r²SCAN run on Sc₂MgSi₂ (space group P4/mbm, no. 127) finished: bulk modulus = 91 GPa
r²SCAN run on Zr₃Ge (space group P4₂/n, no. 86) finished: field gradient Vzz (Ge) = 2.27 ×10²¹ V/m², field gradient's asymmetry (Ge) = 0.75, quadrupole coupling size (Ge) = 10.8 MHz, highest NQR line (Ge) = 1.71 MHz
r²SCAN run on RbBS₃ (space group P2₁/c, no. 14) finished: rms displacement at 298 K (S, a) = 0.143 Å, rms displacement at 298 K (S, b) = 0.138 Å, rms displacement at 298 K (S, c) = 0.122 Å
SevenNet-0 (machine-learned potential) run on Ca₂MgNi₄In₃ (space group P4̄m2, no. 115) (remark: doubtful: it relaxed to a cell whose proportions differ from the given one's by over 8%) finished: lowest optical phonon at the zone centre (negative if imaginary) = -40.87 cm⁻¹
r2SCAN+rVV10 shifted to the HSE06 gap run on C10H18N4O4S3 (space group P-1) finished: refractive index at long wavelengths = 1.71, electronic permittivity = 2.91, refractive index at 589 nm = 1.73, birefringence at long wavelengths = 0.125, birefringence at 589 nm = 0.135, Abbe number = 36
r²SCAN run on Hf₃CuC (space group Cmcm, no. 63) finished: elastic constant (C11) = 307 GPa, elastic constant (C12) = 110 GPa, elastic constant (C13) = 86.1 GPa, elastic constant (C22) = 230 GPa, elastic constant (C23) = 94.8 GPa, elastic constant (C33) = 312 GPa
r²SCAN run on Pd2CuIn3 (space group P4/mmm) finished: unscreened plasma energy of free electrons = 6.72 eV, least unscreened plasma energy over polarisations = 5.62 eV, lowest plasmon = 11.57 eV, plasmonic quality −ε1/ε2 at 633 nm = 0.67, sunlight absorbed by an opaque piece = 28 %, daylight through a 10 nm film = 29 %
HSE06+D3 run on InSCl (space group P3m1, no. 156) finished: density = 3.520 g/cm³, mean distance to the nearest neighbour = 2.376 Å, lattice constant a = 3.936 Å, lattice constant c = 6.409 Å, mean distance from the In site to its 4 nearest neighbours = 2.452 Å
r2SCAN+DMFT at 600 K with a fixed double counting run on MnRuCuAl2 (space group I4mm), double counting: fixed, kelvin: 600 finished: magnetic ions' share of the states at the poorer edge of the gap by DMFT, taken as 0 if there is no gap or a wide band sets it = 0.00 %
SG4 run on Cu₈Ga (space group I4/mmm, no. 139) finished: density of states within about 0.2 eV of the Fermi level = 0.306 states/eV per atom
r2SCAN+U run on NiFeV₄O₁₂ (space group C2, no. 5) finished: bulk over shear modulus = 2.26, longitudinal sound speed = 5.49 km/s, transverse sound speed = 2.89 km/s, mean sound speed = 3.24 km/s, Debye temperature = 406 K, minimum lattice thermal conductivity = 1.1 W/(m K)
r2SCAN shifted to the HSE06 gap run on NaTa(AsO₄)₂ (space group C2/m, no. 12) finished: refractive index at long wavelengths = 1.80, electronic permittivity = 3.23, refractive index at 589 nm = 1.83, birefringence at long wavelengths = 0.038, birefringence at 589 nm = 0.037, Abbe number = 34
r2SCAN+rVV10 run on Cs₅HBr₄ (space group I4/mmm, no. 139) finished: energy above hull = 57 meV/atom, cohesive energy = 2.87 eV/atom, density = 3.63 g/cm³
r2SCAN+rVV10 run on orthorhombic PtSi (101) grown on tetragonal AlInAs₂ (100) [zincblende (110)] (remark: this method failed a lab check: work of separation) finished: work of separation = 1.58 J/m²
r2SCAN+rVV10 run on La₂Zr₂O₅Te₂ (space group I4/mmm, no. 139) finished: computed band gap = 1.2 eV
r2SCAN+U run on Mn5SiO12 (space group Cmmm) finished: shear modulus = 134 GPa, Young's modulus = 343 GPa